When YScCS (P63mc) is calculated with PET-MAD-S 1.6 (machine-learned potential), the unit cell volume (8 atoms) is 138.8 Å³.

When Y4Hf3ZrPb4 (C2/m) is calculated with r2SCAN, the unit cell volume is 636.9 Å³ and the number of atoms in the cell is 24.

We ran vdW-DF-C09 on rhombohedral KAu<sub>3</sub>S<sub>2</sub> (R-3m, #166) and found that its cell volume V (hexagonal axes) is 386.8 Å³, its number of atoms in the cell is 18 and its volume per atom is 21.49 Å³.

We ran r2SCAN0 on monoclinic BPO<sub>4</sub> (Pc, #7) and found that its cell volume is 123.4 Å³ and its number of formula units Z is 2.

When monoclinic NbSeCl<sub>3</sub> (P2/c, #13) is calculated with PBE, the cell volume is 612.4 Å³, the number of atoms in the cell is 20 and the volume per atom is 30.62 Å³.

When tetragonal SrTiN<sub>2</sub> (I-42d, #122) is calculated with r2SCAN, the volume of the conventional unit cell (16 atoms) is 249.1 Å³.

When cubic LaB<sub>6</sub> (Pm-3m, #221) is calculated with r2SCAN+rVV10, the unit-cell volume (Z = 1) is 71.33 Å³.

When ZrTiO4 (C2/m) is calculated with MACE-MPA-0+D3(BJ) (machine-learned potential), the volume of the unit cell is 315.5 Å³ and the number of atoms in the cell is 24.

When orthorhombic ScNiSn (Pnma, #62) is calculated with PBE, the cell volume is 220.0 Å³ and the number of formula units Z is 4.

When rhombohedral La<sub>3</sub>NiO<sub>4</sub> (R-3m, #166) is calculated with r2SCAN, the unit cell volume (hexagonal axes, Z = 6) is 809.3 Å³.

When monoclinic Cu<sub>4</sub>AlVO<sub>8</sub> (P2/m, #10) is calculated with SevenNet-l3i5 (machine-learned potential), the volume of the unit cell is 146.3 Å³ and the number of atoms in the cell is 14.

When L12 PtPd3 (Pm-3m) is calculated with HSE06, the volume of the unit cell is 59.66 Å³ and the number of formula units Z is 1.

We ran SevenNet-l3i5 (machine-learned potential) on orthorhombic LaYRu<sub>2</sub>Ge<sub>2</sub>Si<sub>4</sub> (Amm2, #38) and found that its unit cell volume is 369.2 Å³ and its number of atoms in the cell is 20.

We ran r2SCAN+rVV10 on tetragonal BaCaSi (P4/nmm, #129) and found that its cell volume (Z = 2) is 199.8 Å³.

We ran PET-OMAD-S (machine-learned potential) on tetragonal CaGa<sub>4</sub> (I4/mmm, #139) and found that its volume of the unit cell (10 atoms) is 196.2 Å³.

When orthorhombic GeBi<sub>3</sub>O<sub>7</sub> (C222<sub>1</sub>, #20) is calculated with PBEsol, the unit cell volume (44 atoms) is 600.2 Å³.